Calculated properties

MnInAlTe4 (space group I-4) by r2SCAN+rVV10 => hole mass (in the ab plane) 1.8 m_e, hole mass (along c) 1.3 m_e
P3121 GaPO4(10-12) on R-3m BaGeF6(01-12) by r2SCAN+rVV10 with HSE06 band edges => valence offset (film less substrate) 0.801 eV, conduction offset (film less substrate) -1.04 eV
hexagonal molybdenum diselenide (0001)/tetragonal rubidium azide (112) heterointerface by r2SCAN+rVV10 with HSE06 band edges => valence offset (film less substrate) 0.42 eV, conduction offset (film less substrate) -3.74 eV
BeP<sub>2</sub>O<sub>6</sub> (space group C222<sub>1</sub>), (100)-oriented surface, terminated by a half-occupied layer of O, with a half-occupied layer of P, 2 O, a half-occupied layer of O and Be<sub>2</sub>P beneath by r2SCAN => filled surface states above valence top 1.59 eV, empty surface states below conduction bottom 2.35 eV, tensile surface stress averaged over directions 1.0 N/m
ordered MgSe<sub>0.75</sub>S<sub>0.25</sub> (space group P-43m) by r2SCAN => shear modulus (Hill average) 18.66 GPa, Young's modulus (Hill average) 50.10 GPa, energy of mixing from MgSe and MgS in the F-43m structure 5.426 meV/atom, Poisson's ratio (Hill average) 0.342, longitudinal speed of sound in a polycrystal 5.082 km/s, transverse speed of sound in a polycrystal 2.489 km/s
monoclinic ScPaCl6 (space group C2/m) by r2SCAN+rVV10 => formation energy -2.29 eV/atom
SnNiCe (space group P6<sub>3</sub>/mmc) by r2SCAN => log moment slope with log volume 1.09, hydrostatic bulk modulus 63.9 GPa
I4/mmm Pt2Si(112) on R-3m B(11-20) by r2SCAN+rVV10 with HSE06 band edges (remark: this method failed a lab check: a barrier's change between two metals on one substrate) => electron barrier 2.25 eV, hole barrier -0.19 eV
RuNbTi<sub>4</sub> (space group C2/m) by r2SCAN => elastic constant (C44) 56.9 GPa, elastic constant (C55) 54.7 GPa, elastic constant (C66) 67.3 GPa, elastic constant (C15) 4.2 GPa, elastic constant (C25) -1.8 GPa, elastic constant (C35) -3.0 GPa
hexagonal Ti<sub>2</sub>AlC(0001) on top of B3 aluminum antimonide (110) by r2SCAN+rVV10 (remark: this method failed a lab check: work of separation) => work of separation 2.67 J/m²
Sn<sub>4</sub>Pt<sub>2</sub>Y<sub>3</sub> (space group C2/m) by r2SCAN => calculated band gap with spin-orbit coupling 0.00 eV
ZnAlPSe (space group R3m), holes by HSE06 + SOC => Seebeck coefficient at 900 K (doping 1e+18 per cm³) 703 μV/K, Seebeck coefficient at 900 K (doping 1e+19 per cm³) 506 μV/K, Seebeck coefficient at 900 K (doping 1e+20 per cm³) 313 μV/K, Seebeck coefficient at 900 K (doping 1e+21 per cm³) 147 μV/K